First-principles data

Janus SnSeS by r2SCAN and r2SCAN+rVV10 (remark: signs depend on the cell's orientation) => linear EO (Pockels) coefficient r22 1.21 pm/V, linear EO (Pockels) coefficient r33 0.94 pm/V, linear EO (Pockels) coefficient r51 0.72 pm/V, linear EO (Pockels) coefficient r13 0.45 pm/V